In3NiLa4 [Pmm2, #25] by DFT-PBEsol -> lowest optical phonon frequency at Γ (imaginary shown as negative) -28.22 cm-1
VFeCoGa [F-43m], +0.8% biaxial strain in the (001) plane by SevenNet-0 (machine-learned potential) -> lowest optical phonon frequency at Γ (imaginary shown as negative) 56.96 cm-1